At the DFT-r2SCAN level, AgMgVO₄ (I-4) shows an energy above hull of 62 meV/atom, a cohesive energy of 5.12 eV/atom and a density of 3.80 g/cm³.

According to DFT-r2SCAN, SrMg₂Pd₂Sn₂ (R-3m) has a mean Bader basin volume (Sr) of 21.5 Å³, a mean Bader basin volume (Mg) of 6.3 Å³, a mean Bader basin volume (Pd) of 27.8 Å³ and a mean Bader basin volume (Sn) of 35.2 Å³.

According to r2SCAN+rVV10, the (010) surface of Ca3MgTe4 (Cmmm) (ending in Ca2Te2 over CaMgTe2 and, on the other side, ending in CaMgTe2 over Ca2Te2) has a mean surface energy of 0.43 J/m² and a mean tensile surface stress averaged over directions of 0.9 N/m.

At the DFT-r2SCAN level, Pd₂Cu₂As (C2/c) shows a states at the Fermi level of 0.34 per eV per atom.

At the r2SCAN+U level, LiMnFeF6 (P321) shows a hole mass (in the ab plane) of 3.8 m_e and a hole mass (along c) of 2.8 m_e.

At the DFT-r2SCAN level, Ba2WN3 (P-1) shows a bulk modulus of 78 GPa.

At the DFT-r2SCAN level, PrAgSb₂ (P4/nmm) shows a plasma energy (a) of 5.5 eV and a plasma energy (c) of 1.4 eV.

According to DFT-r2SCAN, Sr₅La₆Ta₄O₂₄ (C2/c) has an energy above hull of 0.0 meV/atom, a cohesive energy of 6.87 eV/atom, a density of 7.04 g/cm³ and a formation energy with spin-orbit coupling of -3.472 eV/atom.

According to DFT-r2SCAN, MnFeIr₂ (P4/mmm) has a reflectance (450 nm) of 67 %, a reflectance (550 nm) of 69 %, a reflectance (633 nm) of 63 % and a reflectance (650 nm) of 63 %.

At the DFT-r2SCAN level, B2GaAl2N5 (I-4m2) shows a lowest optical phonon at the zone centre (negative if imaginary) of 166.0 cm⁻¹, a mean electronic relative permittivity of 4.707, a long-wavelength refractive index (mean over directions) of 2.170 and a birefringence (extraordinary less ordinary index) of 0.002.

According to r2SCAN+rVV10, the double perovskite Ca₃WO₆(010) surface has a surface energy of 1.31 J/m².

At the r2SCAN+rVV10 with HSE06 band edges level, Se vacancy in Te2Se (P63mc) (remark: further charges may be stable) shows a transition level above valence band (+2/0) of 0.60 eV and a transition level below conduction band (+2/0) of 0.21 eV.

At the r2SCAN+rVV10 level, Ac₃NCl₆ (P-1) shows an electrons per atom (filled shells, Ac 6d) of 1.3, a band centre from the valence band top (filled shells, Ac 6d) of -2.47 eV, an electrons per atom (filled shells, Ac 5f) of 0.4, a band centre from the valence band top (filled shells, Ac 5f) of -1.99 eV, an electrons per atom (filled shells, N 2p) of 3.8 and a band centre from the valence band top (filled shells, N 2p) of -0.23 eV.

According to DFT-PBEsol, Ti₂FeIr₂PdAl₂ (P-4m2) (biaxial ε_∥ = -2%, (001) plane) has a lowest optical phonon at the zone centre (negative if imaginary) of 99.67 cm⁻¹.

According to r2SCAN+rVV10, RaAc₂MnS₅ (I4/mcm) has a distance to the next valence band of its spin of 0.00 eV.

According to DFT-HSE06, Al on Zr's site next to Sc on Zr's site in monoclinic ZrO2 (P21/c) (remark: the host may rearrange around Al_Zr–Sc_Zr(0)) has a net spin moment (charge 0) of 0 μB.

According to r2SCAN+rVV10, In₂SnBi (Pmmn) has a states at Fermi level with spin-orbit coupling of 0.44 per eV per atom.

At the DFT-r2SCAN level, Mn₃TaN₄ (P-43m) shows a bulk modulus of 138 GPa.

According to DFT-HSE06, Pb₂NiTeO₆ (Fm-3m) has a calculated band gap of 3.49 eV.

According to r2SCAN+rVV10, Rb₂HgPuCl₆ (P-1) has an electron mass (at 13° from [1−11]) of 8.9 m_e, an electron mass (at 17° from [11−1]) of 25 m_e and an electron mass (at 17° from [011]) of 27 m_e.

At the sX-LDA level, a sheet of Te2As2S (two layers, parallel, Te over S) shows a calculated smallest direct gap of 1.121 eV.

According to DFT-r2SCAN, CrAg₃ (I4/mmm) has a density of states within about 0.4 eV of the Fermi level of 0.287 states/eV per atom, a shear modulus (Hill average) of 35.59 GPa, a Young's modulus (Hill average) of 95.31 GPa, a largest spin moment on one atom of 4.077 μB, a Poisson's ratio (Hill average) of 0.339 and a longitudinal speed of sound in a polycrystal of 3.996 km/s.

According to DFT-r2SCAN, SrPdCu₂Ga (Imm2) has an elastic constant (C44) of 20.2 GPa, an elastic constant (C55) of 16.0 GPa and an elastic constant (C66) of 10.3 GPa.

According to r2SCAN + spin-orbit coupling, Ba₃Sb₂P (P-62m) (remark: The undoped crystal's own electrons and holes change the coefficient by 10 μV/K or more up to 10¹⁹ per cm³ at 600 K and up to 10²⁰ at 900 K, and the second set's often at heavier doping and lower temperature too. Those values, of which some even have their sign reversed, hang on the gap, and on giving electrons and holes the same relaxation time. r2SCAN usually makes a gap too narrow. HSE06 gives these bands a gap of 0.62 eV) has a undoped Seebeck coefficient (a, 300 K) of 334 μV/K, a undoped Seebeck coefficient (a, 600 K) of 248 μV/K, a undoped Seebeck coefficient (a, 900 K) of 185 μV/K, a undoped Seebeck coefficient (c, 300 K) of -593 μV/K, a undoped Seebeck coefficient (c, 600 K) of -402 μV/K and a undoped Seebeck coefficient (c, 900 K) of -335 μV/K.

At the DFT-HSE06 level, Ba₂CaB₂S₆ (C2/m) shows a calculated least direct gap of 3.17 eV and a calculated band gap with spin-orbit coupling of 3.15 eV.

At the MACE-MPA-0+D3(BJ) (machine-learned potential) level, K₂BaMo₂O₈ (R-3m) (uniaxially strained by -2% along [1-100]) shows a volume of 17.7 Å³ per atom.

According to DFT-r2SCAN, NbV2Ga (P4/mmm) has an electrons per atom (filled shells, Ga 4p) of 2.5 and a band centre from the Fermi level (filled shells, Ga 4p) of -2.96 eV.

At the DFT-r2SCAN level, the Tl₂Ir₂O₇(010) surface (Imma) shows a surface energy of 1.21 J/m².

At the DFT-r2SCAN level, Ti4NiPd (P4/mmm) shows a plasma frequency of 4.08 eV, a rms Fermi velocity of 3.98 ×10⁵ m/s, a resistivity times mean free path of 12.0 ×10⁻¹⁶ Ω m², a lowest plasma frequency of 3.17 eV, a highest plasma frequency of 4.47 eV and a resistivity times mean free path along best axis of 10.1 ×10⁻¹⁶ Ω m².

At the r2SCAN + spin-orbit coupling level, Co₂Ir (Cmcm) shows a spin magnetisation of 1.45 T.

According to DFT-r2SCAN, a dilute Bi solute in AlB2-type TiB₂ (P6/mmm) (remark: it replaces Ti; with a chemical potential of -3.35 eV for the replaced atom) has a heat of solution from its element of 7.62 eV.

At the DFT-PBEsol level, Al substituting for Ga (site 4 of 5) in In₃Ga₅P₇As (Pmm2) (substituted fraction x = 1/10) shows a substitution energy of -0.30 eV.